Q: What does r²SCAN give for MoSi2-type HfPd2?
A: The energy above hull is 9 meV/atom, the cohesive energy is 5.67 eV/atom, the states at Fermi level is 0.58 per eV per atom, the unenhanced Sommerfeld coefficient is 4.14 mJ/(mol K²), the density is 12.87 g/cm³ and the formation energy with spin-orbit coupling is -0.817 eV/atom.

Q: What does r²SCAN give for the lanthanum cobalt iridium phosphide La2CoIr4P3 (space group No. 115)?
A: The energy above hull is 65 meV/atom, the cohesive energy is 6.08 eV/atom, the states at Fermi level is 0.44 per eV per atom, the unenhanced Sommerfeld coefficient is 10.3 mJ/(mol K²), the density is 11.72 g/cm³ and the formation energy with spin-orbit coupling is -0.945 eV/atom.